compound; symmetry; method; remark; result
ScInO3; R-3; PBEsol; -; cell volume V (hexagonal axes, Z = 6) 391.9 Å³
F; Cmce; LDA; doubtful: it relaxed to a cell whose proportions differ from the given one's by over 8%; cell volume V (8 atoms) 88.46 Å³
O3RuSb; P4mm; PBEsol; -; "volume of the conventional unit cell (Z = 1) 61.81 Å³; volume per atom 12.36 Å³"
Mg3ZnO4; Cmmm; rigid-ion Morse (force field); -; "volume of the unit cell 150.5 Å³; number of formula units Z 2; volume per atom 9.407 Å³"
TiSiO4; Cmmm; PBE; -; "unit cell volume (12 atoms) 112.7 Å³; volume per atom 9.391 Å³"
NbSe7TeW3; P3m1; rVV10; -; unit cell volume (Z = 1) 268.1 Å³
Hf3ZrO8; P-4m2; PBEsol; -; "unit cell volume 130.4 Å³; number of formula units Z 1"
GeMn2NV; I4/mcm; BEEF-vdW; doubtful; "cell volume V 229.5 Å³; number of formula units Z 4"
CGeTaZr; P-6m2; rev-vdW-DF2; -; "unit-cell volume 121.5 Å³; number of formula units Z 2"
C6Nb3TaV2; C2/m; PBEsol; -; "volume of the conventional unit cell (24 atoms) 247.6 Å³; volume per atom 10.32 Å³"
K2PtS2; Immm; AM05; -; cell volume V (Z = 2) 241.7 Å³
MnGa4; Im-3m; r²SCAN+rVV10; -; "volume of the unit cell 171.0 Å³; number of atoms in the cell 10; volume per atom 17.10 Å³"